thorium nitride chloride [P4/nmm, No. 129] (temperature: 300) was studied in GGA-PBEsol, where its share of the heat-carrying phonons' scattering that is by four-phonon collisions at 300 K by the Boltzmann equation in PBEsol equals 11 % and its free path beyond which half of the heat is carried at 300 K by the Boltzmann equation in PBEsol equals 15.1 nm. NbRuAs [F-43m, No. 216] (temperature: 300) was studied in GGA-PBEsol, where its share of the heat-carrying phonons' scattering that is by four-phonon collisions at 300 K by the Boltzmann equation in PBEsol equals 5 % and its free path beyond which half of the heat is carried at 300 K by the Boltzmann equation in PBEsol equals 58.7 nm.